r²SCAN+U run on TlMnCrO6 [#5] finished: mean Bader basin volume V_Bader of Tl = 15.3 Å³, mean Bader basin volume V_Bader of Mn = 6.5 Å³, mean Bader basin volume V_Bader of Cr = 6.2 Å³, mean Bader basin volume V_Bader of O = 11.9 Å³
r²SCAN+rVV10 run on Cu2Se3 [#43] finished: formation energy = -0.06 eV per atom
r²SCAN+U run on Sr2NiMoO6 [#14] finished: conduction-band effective mass along b = 3.0 m₀, electron mass in a direction 5° away from the perpendicular to the b–c plane = 3.1 m₀, m_e* at 5° from c = 3.3 m₀
r²SCAN + SOC run on AgCd2AlTe4 [#121], negative charge carriers (e⁻) finished: maximum S²σ/τ at room temperature = 1.3 ×10¹⁰ W/(m K² s), maximum S²σ/τ at 600 K = 3.6 ×10¹⁰ W/(m K² s), maximum S²σ/τ at 900 K = 9.9 ×10¹⁰ W/(m K² s)
r²SCAN+rVV10 shifted to the HSE06 gap run on Rb2NbBr5Cl [#107] finished: calculated blueshift of the absorption onset from the bandgap = 0.26 eV, optical absorption edge at 10 μm⁻¹ (direct transitions only) = 3.01 eV, direct absorption coefficient at 589 nm = 0.084 per μm, theoretical maximum power conversion efficiency of a 0.5 μm thick solar cell from direct absorption = 6.0 %
DFT (r2SCAN) run on Dy3BeCrS7 [#173] finished: shortest Be–S distance = 2.11 Å, shortest Cr–S distance = 2.39 Å, shortest Dy–S distance = 2.66 Å
hybrid DFT (HSE06) run on non-crystalline O63.64Zr18.18Al18.18, vacancy on the Al site (VAl) (remark: this method missed its lab check; a learned potential made the glass) finished: σ[ε_vert(-2→-3) − E_VBM] over sites = 0.29 eV
r²SCAN+D4 run on η-TiNi3 [#194] finished: G (polycrystalline average) = 110 GPa, aggregate Young's modulus = 283 GPa, Poisson coefficient ν in the isotropic approximation = 0.284, single-crystal elastic constant C11 = 378 GPa, single-crystal elastic constant C12 = 151 GPa, single-crystal elastic constant C13 = 126 GPa
mBEEF run on Ca3Pt2Ge3 [P21/m], neutral Ca vacancy (9-fold site), 32-atom cell finished: near-Fermi-level density of states (DOS, window half-width ≈ 0.4 eV) = 0.478 states/eV per atom
r²SCAN+U run on VxGe1−xO2 (x = 0.25) [#136], randomly mixed alloy finished: energy of mixing = -2.2 meV/atom, enthalpic interaction parameter = -0.035 eV per shared site, spin magnetisation per atom = 0.08 μB/atom, density ρ = 5.82 g/cm3, departure of the cell volume from Vegard's law (positive if larger) = -0.1 %
DFT (r2SCAN) run on Na2Te4O9 [#2] finished: formation energy = -1.30 eV per atom
HSE06+D3(BJ) run on CuF3 [#12], +1.5% [010]/[001] shear strain finished: extinction coefficient κ (λ = 589 nm) = 0.000
r²SCAN on a learned potential's paths run on BaGe4O9 [#150], Ba_i migration, ion charge: 2, path: the easiest finished: E_mig = 0.92 eV
r²SCAN+rVV10 run on Pm-3m Ni3Si(100) on R-3m NaN3(01-12) finished: shortest film–substrate distance = 1.95 Å, interface dipole Δ = 2.07 eV
PBEsol+DMFT at 600 K with a fixed double counting, paramagnetic run on Pd3Bi2S2 [I213] finished: gap in the paramagnetic DMFT spectral function = 0.0 eV, DMFT quasiparticle mass enhancement m*/m_b = 1.02, Sommerfeld coefficient γ per formula unit from DMFT = 4.3 mJ/(mol K²), largest equal-time local moment ⟨m_z²⟩^(1/2) from dynamical mean-field theory (DMFT) = 0.81 μ_B, max. long-lived local moment m_z (DMFT, PM phase) = 0.00 μ_B
DFT (r2SCAN) run on Mg2AuGa2 [#12] finished: elastic constant C46 = 7.5 GPa
DFT (r2SCAN) run on Ba20Ga5Ir7O44 [#6] finished: hole effective mass along b = 2.3 m₀, hole mass along the a-axis = 25 m₀
r²SCAN with HSE06 band edges run on Mg6SeS5 [C2/m], Eu on Mg's site, site 8j at 0.24 0.33 0.75, in the growth that favours it most finished: formation energy E_f of the defect with charge +2 for a Fermi level at the top of the valence band = -0.02 eV, formation energy E_f of the defect with charge +1 for a Fermi level at the top of the valence band = -0.40 eV, formation energy E_f of the defect with charge 0 for a Fermi level at the top of the valence band = 1.02 eV, formation energy E_f of the defect with charge -1 for a Fermi level at the top of the valence band = 5.11 eV
r²SCAN+rVV10 run on K2Au2PaTe4 [#12] finished: conduction-band density-of-states effective mass = 9.9 m₀, effective density of states at the conduction band edge at room temperature = 7.8e+20 cm^-3, ΔE to next CB (same spin) = 0.07 eV, DOS effective mass m*_DOS (holes) = 16 m₀, effective density of states for holes at room temperature = 1.5e+21 cm^-3, spacing between the uppermost valence band and the next one of like spin = 0.37 eV
hybrid DFT (HSE06) run on MgBeSn2P4 [#82] finished: calculated bandgap = 1.88 eV
DFT (r2SCAN) run on Sc4NiGe3 [Pmm2] finished: nickel electric field gradient (V_zz) = 2.55 ×10²¹ V/m², quadrupole asymmetry parameter for nickel = 0.17, size of the Ni NMR quadrupolar coupling C_Q = 9.97 MHz, Ni NQR frequency ν_NQR (highest line) = 5.01 MHz
DFT (r2SCAN) run on Sr2Pd9Al16 [Immm] finished: N(E_F) = 0.30 per eV per atom
DFT (r2SCAN) run on Mg2Rh3In2 [R-3m] finished: intraband plasma frequency = 4.88 eV, RMS Fermi velocity = 6.37 ×10⁵ m/s, interconnect figure of merit ρλ = 14.3 ×10⁻¹⁶ Ω m², lowest free-carrier plasma energy = 4.55 eV, highest plasma frequency ω_p in any direction = 5.03 eV, best-axis ρλ = 13.2 ×10⁻¹⁶ Ω m²
DFT (r2SCAN) run on BaSrTi2N4 [P4mm] finished: static relative permittivity = 28.5